First-principles data

r²SCAN+rVV10 shifted to the HSE06 gap gives C12H13ClO (Cc) a real part of the refractive index for E ∥ b at 589 nm of 1.66, an index of refraction at 589 nm along a principal axis tilted 27° from a of 1.72 and a refractive index at 56° from [001] at a wavelength of 589 nm of 2.07. r²SCAN shifted to the HSE06 gap + SOC gives ZnBeTe2 (P-4m2) a refractive index at 589 nm (E ⊥ c) of 2.88 and a refractive index for 589 nm light polarised parallel to the c-axis of 2.90. r²SCAN+U shifted to the HSE06 gap gives Y2CoPtO6 (P2_1/c, #14) a refractive index at 9° from [001] at a wavelength of 589 nm of 2.34, a refractive index at 589 nm nearly parallel to a* of 2.35 and a real part of the refractive index for E ∥ b at 589 nm of 2.41. r²SCAN shifted to the HSE06 gap gives La6TeO12 (R-3, #148) a refractive index at 589 nm (E ⊥ c) of 2.00 and a refractive index for 589 nm light polarised parallel to the c-axis of 1.99. r²SCAN shifted to the HSE06 gap gives Rb2TiF8 (C2/m, #12) an index of refraction at 589 nm along a principal axis tilted 14° from a of 1.42, a real part of the refractive index for E ∥ b at 589 nm of 1.44 and a refractive index at 14° from [001] at a wavelength of 589 nm of 1.50. r²SCAN+rVV10 shifted to the HSE06 gap gives C20H10F2N2O2 (P-1, #2) an index of refraction at 589 nm along a principal axis tilted 52° from a of 1.62, an index of refraction at 589 nm along a principal axis tilted 40° from a of 1.80 and a refractive index at 31° from [001] at a wavelength of 589 nm of 2.23. r²SCAN+rVV10 shifted to the HSE06 gap predicts that GaSBr (Pmn2_1, #31) has a refractive index for 589 nm light polarised parallel to the a-axis of 2.20, a real part of the refractive index for E ∥ b at 589 nm of 2.22 and a refractive index for 589 nm light polarised parallel to the c-axis of 2.23. r²SCAN+rVV10 shifted to the HSE06 gap predicts that Li2NbI6 (R-3, #148) has a refractive index at 589 nm (E ⊥ c) of 2.74 and a refractive index for 589 nm light polarised parallel to the c-axis of 2.85.